Calculated properties

Q: What does r2SCAN give for V2Ru4GaAs (No. 123)?
A: The cell volume V (Z = 1) is 107.6 Å³.

Task: estimate the r2SCAN result for Fe4Co3 (No. 139).
Answer: cell volume V (Z = 2) 160.6 Å³

Task: estimate the r2SCAN+rVV10 result for Ti2O3(SO4) (C2).
Answer: cell volume V (Z = 4) 436.0 Å³ and volume per atom 10.90 Å³

Q: What does HSE06 give for Ga2SSe2 (No. 109)?
A: The cell volume V is 557.2 Å³, the number of formula units Z is 4 and the volume per atom is 27.86 Å³.

Task: estimate the r2SCAN result for arsenopyrite-type RuSbTe (No. 14).
Answer: cell volume V (Z = 4) 267.7 Å³

Q: What does AM05 give for CdHgSeTe (No. 160)?
A: The cell volume V (hexagonal axes) is 385.3 Å³ and the number of atoms in the cell is 12.

Q: What does PBEsol give for LaTi2CoIr (Cmcm)?
A: The cell volume V is 365.1 Å³ and the number of formula units Z is 4.

Q: What does PBEsol give for TaNbO5 (No. 26)?
A: The cell volume V is 242.4 Å³ and the number of atoms in the cell is 14.

Task: estimate the RPBE result for Ba3MgSb2O9 (No. 194).
Answer: cell volume V (Z = 2) 459.3 Å³

Task: estimate the r2SCAN result for TiVS3 (No. 11).
Answer: cell volume V (Z = 2) 175.6 Å³

Q: What does r2SCAN give for Ba4Au3Si20 (Pm-3n)?
A: The cell volume V is 1143 Å³ and the number of formula units Z is 2.

Q: What does r2SCAN give for RuP (No. 2)?
A: The cell volume V (24 atoms) is 323.3 Å³ and the volume per atom is 13.47 Å³.

Q: What does r2SCAN give for EuGaSn (No. 194)?
A: The cell volume V is 321.1 Å³ and the number of formula units Z is 4.

Q: What does r2SCAN give for Au2CuAl (C2/m)?
A: The cell volume V is 241.9 Å³ and the number of atoms in the cell is 16.

Q: What does HSE06 give for Bi2LaGaO6 (R3)?
A: The cell volume V (hexagonal axes, 30 atoms) is 450.7 Å³.

Task: estimate the PET-OMat-S (machine-learned potential) result for cubic CsPbBr3 (No. 221).
Answer: cell volume V (5 atoms) 216.6 Å³

Task: estimate the r2SCAN result for Ba2Ni2SnSbGe4 (No. 38).
Answer: cell volume V (20 atoms) 444.0 Å³ and volume per atom 22.20 Å³

Task: estimate the optPBE-vdW result for Ba2WInO6 (No. 225).
Answer: cell volume V (40 atoms) 582.8 Å³

Q: What does PBE+D3(BJ) give for Sn (Pm-3m)?
A: The cell volume V is 29.01 Å³, the number of atoms in the cell is 1 and the volume per atom is 29.01 Å³.

Q: What does PBEsol give for ZnSnP2 (No. 43)?
A: The cell volume V is 713.6 Å³ and the number of formula units Z is 8.

Task: estimate the PET-OMat-S (machine-learned potential) result for NaNbO3 (R3m).
Answer: cell volume V (hexagonal axes, 15 atoms) 196.2 Å³

Task: estimate the r2SCAN result for Ag2In4AsPTe4 (No. 21).
Answer: cell volume V 757.1 Å³, number of atoms in the cell 24 and volume per atom 31.54 Å³

Task: estimate the rVV10 result for RuPBr (No. 187).
Answer: cell volume V (Z = 2) 132.4 Å³ and volume per atom 22.06 Å³

Task: estimate the PET-OMAD-S (machine-learned potential) result for TiPtSi2 (P21/m).
Answer: cell volume V 122.2 Å³, number of formula units Z 2 and volume per atom 15.27 Å³

Q: What does PBEsol give for NiZnAs (No. 129)?
A: The cell volume V (6 atoms) is 84.79 Å³ and the volume per atom is 14.13 Å³.

Q: What does PBEsol give for In4SiGeS2Te4 (Amm2)?
A: The cell volume V is 614.9 Å³ and the number of formula units Z is 2.

Task: estimate the PBE result for Ni6MgAlC2 (P4/mmm).
Answer: cell volume V (Z = 1) 109.4 Å³

Q: What does r2SCAN give for Ni4Zn3Sn (Pmmn)?
A: The cell volume V (16 atoms) is 200.5 Å³.

Task: estimate the LDA result for Au2CdSiSe2Te2 (No. 42).
Answer: cell volume V 851.6 Å³ and number of formula units Z 4

Q: What does r2SCAN give for CuNiSe2 (No. 2)?
A: The cell volume V is 143.8 Å³ and the number of formula units Z is 2.

Q: What does PET-OMat-S (machine-learned potential) give for Ta2Co3NiSi4 (No. 115)?
A: The cell volume V (10 atoms) is 128.0 Å³.

Task: estimate the r2SCAN result for Sc4Ir7As6 (No. 229).
Answer: cell volume V (34 atoms) 546.7 Å³ and volume per atom 16.08 Å³